Calculated properties

[r2SCAN+U] CaCuGe2O6 (space group #15): cell volume V (Z = 4) = 478.0 Å³
[HSE06+D3(BJ)] C4Br4S3 (space group #2): unit cell volume = 495.7 Å³, number of formula units Z = 2
[r²SCAN] ordered Rb0.5Li0.5F (space group #129): unit cell volume = 137.4 Å³, number of atoms in the cell = 8
[GGA-PBEsol] ScHfRuPt (space group F-43m): unit-cell volume (Z = 4) = 269.7 Å³
[MS-B86bl] PdAuSn4 (space group #123): cell volume V = 142.6 Å³, number of atoms in the cell = 6
[r²SCAN] In3GaAlAs5 (space group Cm): volume of the conventional unit cell = 521.2 Å³, number of formula units Z = 2
[PBE+D3(BJ)] hafnium ditelluride (HfTe2) (space group #164) (remark: doubtful): volume of the conventional unit cell (3 atoms) = 85.50 Å³, volume per atom = 28.50 Å³
[GGA-PBEsol] SrPtGa (space group #187): cell volume = 70.89 Å³, number of formula units Z = 1
[PBE+D3(BJ)] As8Te9 (space group R-3m): conventional cell volume (hexagonal axes, 51 atoms) = 1332 Å³, volume per atom = 26.11 Å³
[r²SCAN] La2GeWO8 (space group #82): unit cell volume = 328.1 Å³, number of atoms in the cell = 24
[r²SCAN] BaCu2S2 (space group C2/m): volume of the conventional unit cell (Z = 8) = 847.2 Å³, volume per atom = 21.18 Å³
[r2SCAN+rVV10] germylrubidium (RbGeH3) (space group #11): cell volume = 181.4 Å³, number of formula units Z = 2
[MACE-MPA-0 (machine-learned potential)] Co2CuAl3 (space group #123): cell volume V (Z = 1) = 72.19 Å³, volume per atom = 12.03 Å³
[MACE-MPA-0 (machine-learned potential)] TiSiO4 (space group P21/c): unit cell volume = 111.0 Å³, number of atoms in the cell = 12
[r²SCAN] MgAl2O4 spinel (space group Fd-3m): unit-cell volume = 527.1 Å³, number of formula units Z = 8, volume per atom = 9.413 Å³
[SevenNet-0 (machine-learned potential)] ordered PdIn0.5Al0.5 (space group #225): cell volume V = 263.6 Å³, number of atoms in the cell = 16, volume per atom = 16.47 Å³
[rigid-ion Morse (force field)] manganese chromite (MnCr2O4) (space group #216): unit-cell volume (Z = 8) = 616.0 Å³
[r²SCAN] MgGeTeO6 (space group #163): unit cell volume = 194.6 Å³, number of formula units Z = 2
[r²SCAN] tetragonal YC2 (space group I4/mmm): volume of the conventional unit cell (Z = 2) = 83.58 Å³, volume per atom = 13.93 Å³
[PET-OMat-S (machine-learned potential)] MnPtS2O8 (space group #12): conventional cell volume (Z = 2) = 314.8 Å³
[GGA-PBE] Ti2HfCN2 (space group #156): volume of the unit cell (6 atoms) = 63.66 Å³
[r²SCAN] Ti2GeSi3 (space group #20): unit cell volume = 346.3 Å³, number of formula units Z = 4
[MACE-MPA-0 (machine-learned potential)] EuSnN2 (space group P3m1): unit cell volume (Z = 1) = 71.76 Å³
[GGA-PBEsol] ordered Sn0.125Si0.875 (space group #156): unit cell volume (8 atoms) = 172.4 Å³